First-principles data

crystal & space group & method & unit cell volume (18 atoms) [Å³] \\
\hline
Ti4O5 & I4/m, tetragonal & DFT-PBEsol & 176.6 \\